According to r2SCAN+rVV10, BaInBi (space group P3m1) has a bulk modulus K of 32 GPa.
At the r2SCAN level, HgPt4Te3 (space group Pm) shows a bulk modulus K of 48 GPa.
At the r2SCAN level, CaGaGe (space group P6_3/mmc, #194) shows a bulk modulus K of 55 GPa.
According to r2SCAN, SrCu5Al7 (space group Imm2, #44) has a bulk modulus K of 103 GPa.
According to r2SCAN+rVV10, Ca2LuSnN (space group P4/mmm, #123) has a bulk modulus K of 77 GPa.
At the r2SCAN level, Sm2Zr2O5SeS (space group C2/m, #12) shows a bulk modulus K of 129 GPa.
At the r2SCAN level, La3IrSn (space group Pnma, #62) shows a bulk modulus K of 54 GPa.
According to r2SCAN+rVV10, CoVSe4 (space group Cm, #8) has a bulk modulus K of 47 GPa.
At the r2SCAN+rVV10 level, NOF (space group P212121) shows a bulk modulus K of 11 GPa.
At the AM05 level, Ba2PbBr3I3 (space group P-62m) shows a bulk modulus K of 30 GPa.
According to PBEsol, La2Ti4Pd3Rh (space group Amm2) (remark: doubtful: it relaxed to a cell whose proportions differ from the given one's by over 8%) has a bulk modulus K of 113 GPa.
According to r2SCAN, Ca3Ni6IrB2 (space group R-3m) has a bulk modulus K of 128 GPa.
According to MACE-MPA-0 (machine-learned potential), Cr3Fe3Ga2 (space group Pmmm, #47) has a bulk modulus K of 143 GPa.
According to r2SCAN, Ta3Nb4Zn (space group P4/mmm, #123) has a bulk modulus K of 181 GPa.
At the r2SCAN level, YNiRhGe2 (space group P4/nmm, #129) shows a bulk modulus K of 145 GPa.
At the r2SCAN level, CaIrSn2 (space group Cmcm, #63) shows a bulk modulus K of 85 GPa.
At the PBEsol level, TiNbAl2 (space group P4/mmm, #123) (periodic 1/1 multilayer) shows a bulk modulus K of 137 GPa.
At the r2SCAN level, CaY2Au (space group Cmcm) shows a bulk modulus K of 41 GPa.
According to r2SCAN, KCa5Mg5AlSi12O36 (space group C2, #5) has a bulk modulus K of 123 GPa.
At the r2SCAN level, K4BaV6O18 (space group R3c, #161) shows a bulk modulus K of 28 GPa.
According to PET-OMat-S+D3(BJ) (machine-learned potential), Ag2ZnSiSe4 (space group Pmn2_1, #31) has a bulk modulus K of 54 GPa.
According to r2SCAN+D4, Th2SiCl2 (space group P-3m1, #164) has a bulk modulus K of 33 GPa.
At the N12 level, Fr3CuAg2Sb2 (space group C2/m, #12) shows a bulk modulus K of 15 GPa.
According to r2SCAN+rVV10, MgAl4As4Te (space group Cmc2_1, #36) has a bulk modulus K of 66 GPa.
According to MACE-MPA-0 (machine-learned potential), LaTaN2O (space group P2_1/c, #14) has a bulk modulus K of 188 GPa.
At the r2SCAN level, PaSc5C5 (space group Cm) shows a bulk modulus K of 119 GPa.
According to r2SCAN+U, SnV2O6 (space group C2/m, #12) has a bulk modulus K of 217 GPa.
At the r2SCAN level, HfTi3Mn2 (space group P4/mmm, #123) shows a bulk modulus K of 76 GPa.
At the r2SCAN level, V6WSi (space group Pm-3, #200) shows a bulk modulus K of 210 GPa.
According to AFQMC, under hydrostatic pressure, TlCl (space group Pm-3m) (on the r2SCAN+rVV10 structure) (remark: in a supercell of 4 atoms, carried to the infinite crystal by the RPA) has a bulk modulus K of 29 GPa. Experimentally, it has a bulk modulus of 24 GPa (adiabatic).
At the r2SCAN level, CuInPb2 (space group Ccce, #68) shows a bulk modulus K of 52 GPa.
According to PBEsol, Y2RuNiGe4 (space group Amm2, #38) has a bulk modulus K of 112 GPa.